First-principles data

1. Mg-Rh-Au compound Mg$_2$RhAu [P4/mmm, tetragonal]: r²SCAN ΔE$_{hull}$ 0.0 meV/atom, cohesive energy 3.66 eV/atom, density of states at the Fermi level 0.26 per eV per atom, bare linear specific-heat coefficient γ$_b$ 2.48 mJ/(mol K²), mass density 9.09 g/cm3, DFT+SOC formation energy -0.594 eV/atom
2. Pd-Ag-Au compound PdAg$_6$Au$_5$ [Immm, orthorhombic]: r²SCAN ΔE$_{hull}$ 0.0 meV/atom, cohesive energy 3.30 eV/atom, density of states at the Fermi level 0.22 per eV per atom, bare linear specific-heat coefficient γ$_b$ 6.4 mJ/(mol K²), mass density 14.07 g/cm3, DFT+SOC formation energy -0.096 eV/atom
3. copper plutonium zirconium sulfide CuPuZrS$_4$ [Imma, orthorhombic]: r²SCAN ΔE$_{hull}$ 53 meV/atom, cohesive energy 5.08 eV/atom, density of states at the Fermi level 0.21 per eV per atom, bare linear specific-heat coefficient γ$_b$ 3.43 mJ/(mol K²), mass density 5.62 g/cm3, DFT+SOC formation energy -1.555 eV/atom
4. Ti$_2$C (dititanium carbide) [Fd$\bar{3}$m, cubic]: PBEsol+DMFT Sommerfeld constant 2.898 mJ/(mol K²)
5. Na3SbO4 [P2/c]: r²SCAN vibrational entropy S$_{vib}$ at T = 50 K 8.8 J/(mol K), vibrational entropy S$_{vib}$ at T = 100 K 37.6 J/(mol K), vibrational entropy S$_{vib}$ at T = 200 K 104.8 J/(mol K), vibrational entropy S$_{vib}$ at T = 298 K 162.4 J/(mol K), vibrational entropy S$_{vib}$ at T = 600 K 285.6 J/(mol K), vibrational entropy S$_{vib}$ at T = 1000 K 384.0 J/(mol K)
6. Hf-Zr-Co compound Hf$_5$ZrCo$_4$ [P4/mmm, tetragonal], (110) surface, 4.4-Å-thick slab: PBEsol+DMFT Sommerfeld constant 23.48 mJ/(mol K²)
7. barium gold aluminum germanide BaAu$_2$AlGe [P4/nmm, tetragonal]: r²SCAN ΔE$_{hull}$ 62 meV/atom, cohesive energy 3.88 eV/atom, density of states at the Fermi level 0.44 per eV per atom, bare linear specific-heat coefficient γ$_b$ 5.15 mJ/(mol K²), mass density 9.26 g/cm3, DFT+SOC formation energy -0.625 eV/atom
8. Li2MoO3(TeO3) [P21/c]: r²SCAN vibrational entropy S$_{vib}$ at T = 50 K 14 J/(mol K), vibrational entropy S$_{vib}$ at T = 100 K 49 J/(mol K), vibrational entropy S$_{vib}$ at T = 200 K 126 J/(mol K), vibrational entropy S$_{vib}$ at T = 298 K 193 J/(mol K), vibrational entropy S$_{vib}$ at T = 600 K 340 J/(mol K), vibrational entropy S$_{vib}$ at T = 1000 K 460 J/(mol K)
9. Nb-Pt-Al compound NbPtAl$_2$ [P4/mmm, tetragonal], -0.75% uniaxial deformation along [001]: PBEsol+DMFT Sommerfeld constant 5.464 mJ/(mol K²)
10. La-In-Al compound La$_3$In$_2$Al$_4$ [C2/m, monoclinic]: r²SCAN ΔE$_{hull}$ 20 meV/atom, cohesive energy 4.00 eV/atom, density of states at the Fermi level 0.50 per eV per atom, bare linear specific-heat coefficient γ$_b$ 10.53 mJ/(mol K²), mass density 5.16 g/cm3
11. Ca-Y-Co compound CaY$_2$Co [C2/m, monoclinic]: r²SCAN ΔE$_{hull}$ 45 meV/atom, cohesive energy 3.78 eV/atom, density of states at the Fermi level 0.76 per eV per atom, bare linear specific-heat coefficient γ$_b$ 7.16 mJ/(mol K²), mass density 3.95 g/cm3
12. Ti-Ir-Au compound TiIrAu [C2/m, monoclinic]: r²SCAN ΔE$_{hull}$ 83 meV/atom, cohesive energy 5.67 eV/atom, density of states at the Fermi level 0.53 per eV per atom, bare linear specific-heat coefficient γ$_b$ 3.78 mJ/(mol K²), mass density 15.28 g/cm3, DFT+SOC formation energy -0.599 eV/atom